{"formula": "Nb4TiTe8", "sg": "P63/mmc, #194", "xc": "r2SCAN+rVV10", "net moment [μB/atom]": 0.0}
{"formula": "HgCaO2", "sg": "R-3m, #166", "xc": "r2SCAN", "net moment [μB/atom]": 0.0}
{"formula": "FeZrTaO6", "sg": "P42nm", "xc": "r2SCAN+U", "net moment [μB/atom]": 0.0}
{"formula": "InCrTe4", "sg": "P2/m, #10", "xc": "M06-SX", "net moment [μB/atom]": 0.0}
{"formula": "Ce5C2Br9", "sg": "Pnma, #62", "xc": "r2SCAN+U", "net moment [μB/atom]": 0.0}
{"formula": "Cu2PO4", "sg": "P-1, #2", "xc": "r2SCAN", "net moment [μB/atom]": 0.0}
{"formula": "BeSb2", "sg": "P42/ncm, #138", "xc": "r2SCAN+rVV10", "net moment [μB/atom]": 0.0}
{"formula": "PdMn2O6", "sg": "P-31m, #162", "xc": "r2SCAN+U", "net moment [μB/atom]": 0.0}
{"formula": "Th2CSb", "sg": "R-3m, #166", "xc": "r2SCAN+rVV10", "net moment [μB/atom]": 0.0}
{"formula": "Nb3TaTe8", "sg": "P-6m2, #187", "xc": "r2SCAN+rVV10", "remark": "the magnetic order is undecided", "net moment [μB/atom]": 0.1}
{"formula": "V2MnS6", "sg": "C2/m, #12", "case": "freestanding sheet, number of layers: 2", "xc": "optPBE-vdW", "remark": "doubtful", "net moment [μB/atom]": 0.1}
{"formula": "Mg3SrSiN4", "sg": "I41/a, #88", "xc": "r2SCANh", "net moment [μB/atom]": 0.0}
{"formula": "MoCaN2", "sg": "P63/mmc, #194", "xc": "r2SCAN", "net moment [μB/atom]": 0.0}
{"formula": "MgCoCrO4", "sg": "Imma", "xc": "r2SCAN", "net moment [μB/atom]": 0.0}
{"formula": "Ag2SiO3", "sg": "P212121", "xc": "r2SCAN+rVV10", "net moment [μB/atom]": 0.0}
{"formula": "Co2Nb4C", "sg": "Fd-3m, #227", "xc": "r2SCAN", "net moment [μB/atom]": 0.5}